Calculations on the barium copper zirconium telluride Ba2CuZrTe5 (Cmc2_1, orthorhombic) with r2SCAN+rVV10 yield a Ba 5p orbital occupancy per atom of 6.0, a mean energy of the filled barium 5p states measured from the Fermi level of -12.98 eV, a Cu 3d orbital occupancy per atom of 9.7, a mean energy of the filled copper 3d states measured from the Fermi level of -2.47 eV, a Zr 4d orbital occupancy per atom of 2.8 and a Te 5s orbital occupancy per atom of 1.8.
With r²SCAN, we obtain for the lanthanum yttrium sulfide La3Y4S8 (C2/m, monoclinic) a plasma frequency of 3.71 eV, a √⟨v_F²⟩ of 5.95 ×10⁵ m/s, a ρ_0λ product of 23.0 ×10⁻¹⁶ Ω m², a min. plasma freq. of 3.67 eV, a maximum Drude plasma frequency of 3.75 eV and a product of bulk resistivity and mean free path (ρ_0λ) along the optimal axis of 22.6 ×10⁻¹⁶ Ω m².
Calculations on Tl3VO4 (Imm2) with r2SCAN shifted to the HSE06 gap yield a n(0) of 2.28, a high-frequency dielectric constant ε_∞ of 5.19, a n at 589 nm of 2.40, a zero-frequency electronic birefringence Δn(0) of 0.073, a double refraction for 589 nm light of 0.104 and an Abbe number (ν_d) of 14.
With r²SCAN, we obtain for Sr2AcPaN4 (P2/m) an Ac 6d orbital occupancy per atom of 1.5, a centre of gravity of the occupied Ac 6d states with respect to the top of the valence band of -1.95 eV, an Ac 5f orbital occupancy per atom of 0.5, a centre of gravity of the occupied Ac 5f states with respect to the top of the valence band of -2.21 eV, a Pa 6d orbital occupancy per atom of 2.1 and a centre of gravity of the occupied Pa 6d states with respect to the top of the valence band of -2.24 eV.
With r2SCAN+rVV10, we obtain for the yttrium platinum telluride Y6PtTe5 (C2/m, monoclinic) an electronic density of states N(E_F) with SO coupling of 0.22 per eV per atom.
With r²SCAN, we obtain for AlGaSb2(110) contacted by trichromium silicide a γ_int of 1.87 J/m².
Calculations on the strontium calcium palladium oxide Sr7CaPd2O12 (R32, rhombohedral) with r²SCAN yield a specific heat c_v at 298 K of 0.432 J g⁻¹ K⁻¹.
With PET-OMat-S (machine-learned potential), we obtain for Cd5Mg3S7Te (Cm) a V/N of 26 Å^3/atom.
With r²SCAN, we obtain for a pair of Mn_Ti and Ti_Mn antisite defects in intermetallic TiMn2Pt (P4/mmm, tetragonal) (charge: 0) an energy cost of swapping two nearby atoms of 0.59 eV.
Calculations on I4_1/amd BaCu2O2(001) with a Pna2_1 bismuth indate (110) overlayer with r2SCAN+rVV10 yield a d_min (film–substrate) of 1.83 Å.
With r²SCAN, we obtain for cubic YOF (F-43m) (remark: signs depend on the cell's orientation) a linear electro-optic coefficient r41 of -6.70 pm/V.
Calculations on the tin tungsten oxide Sn4WO11 (P2_1/c, monoclinic) with r²SCAN yield a compression modulus of 163 GPa.
Calculations on the calcium protactinium magnesium phosphide Ca3Pa2MgP6 (C2/m, monoclinic) with r²SCAN yield an E(VB) − E(VB−1) of 0.00 eV.
With HSE06, we obtain for the barium strontium ruthenium oxide BaSrRu2O8 (R-3, rhombohedral) a maximum magnitude of the atomic-sphere moment μ(Ru) of 0.83 Bohr magnetons and a maximum magnitude of the atomic-sphere moment μ(O) of 0.23 Bohr magnetons.
With r²SCAN, we obtain for intermetallic Ti5Rh (P4/mmm, tetragonal) a product of resistivity and electron mean free path along the c direction of 25.12 10⁻¹⁶ Ω m².
With r2SCAN+rVV10, we obtain for the potassium thallium indium bromide K2Tl3InBr6 (C2/m, monoclinic) a calculated minimum direct band gap with spin-orbit coupling of 2.23 eV.